First-principles data

## cubic Si(100) deposited on tetragonal ZrO₂(001), lattice match 2
r²SCAN+rVV10 with HSE06 band edges results
valence offset (film less substrate): 4.12 eV
conduction offset (film less substrate): -0.453 eV
expt.: the interface of Si with ZrO2: valence band offset = 3 eV (in size), conduction band offset = 1.4 eV (ZrO2's edge is the higher, derived from measured valence band offset, photoemission)

## BaTa6O16 (Amm2)
r²SCAN results
powder d: 1.42 pm/V
largest d with pump and harmonic polarised alike: 1.97 pm/V
Miller ratio: 0.022 pm/V